DFT results

| formula | symmetry | theory | result |
|---|---|---|---|
| Ba2CuPd3Zn4 | C222 | PET-OMAD-S (machine-learned potential) | cell volume V 403.0 Å³; number of formula units Z 2; volume per atom 20.15 Å³ |
| MoTiBa2O6 | P4/mmm, tetragonal | PET-OMAD-S (machine-learned potential) | cell volume V 127.6 Å³; number of atoms in the cell 10; volume per atom 12.76 Å³ |
| fcc aluminum | - | r2SCAN | cell volume V (4 atoms) 63.72 Å³ |
| YLuO4 | Cm, monoclinic | r2SCAN+D3(BJ)-ATM | cell volume V (12 atoms) 149.0 Å³ |
| indium monosulfide | F-43m, cubic | PBE+D3(BJ) | cell volume V 240.9 Å³; number of formula units Z 4 |
| InAlAsCl | R3m | rev-vdW-DF2 | cell volume V (hexagonal axes) 347.6 Å³; number of atoms in the cell 12; volume per atom 28.97 Å³ |
| CuNaSe | P4/nmm, tetragonal | HSEsol | cell volume V (6 atoms) 110.5 Å³; volume per atom 18.42 Å³ |
| zinc aluminum telluride | I-4, tetragonal | r2SCAN+rVV10 | cell volume V (Z = 2) 428.0 Å³ |
| Hg6Se5S | C2, monoclinic | MACE-MPA-0+D3(BJ) (machine-learned potential) | cell volume V 622.3 Å³; number of atoms in the cell 24 |
| Cu6SrF8 | R-3, rhombohedral | r2SCAN | cell volume V (hexagonal axes, Z = 3) 558.7 Å³ |
| AgPd4Y | F-43m, cubic | LDA | cell volume V (24 atoms) 396.4 Å³ |
| face-centered cubic platinum | - | MEAM (force field) | cell volume V (4 atoms) 60.12 Å³ |
| 9R-barium germanate | - | HSE06 | cell volume V (hexagonal axes) 585.0 Å³; number of atoms in the cell 45; volume per atom 13.00 Å³ |
| Th2YbLa2 | R-3m, rhombohedral | r2SCAN | cell volume V (hexagonal axes, Z = 3) 524.1 Å³ |
| EuIBr | Pnma | r2SCAN+rVV10 | cell volume V 383.0 Å³; number of formula units Z 4 |
| AlScGa4Y2N8 | Amm2, orthorhombic | r2SCAN | cell volume V 420.6 Å³; number of atoms in the cell 32 |